Crystal; Symmetry; Functional; Result
LiCu2Sn; P63/mmc; PBEsol; conventional cell volume (8 atoms) 117.8 Å³
rhombohedral ordered InGa0.5Al0.5Se3; #146; PBE; "conventional cell volume (hexagonal axes) 722.5 Å³; number of atoms in the cell 30"
orthorhombic NiAl2ZrN4; #25; r2SCAN; "conventional cell volume 190.4 Å³; number of formula units Z 2; volume per atom 11.90 Å³"
orthorhombic Pd4SnSb3; #44; r2SCAN; conventional cell volume (Z = 2) 327.0 Å³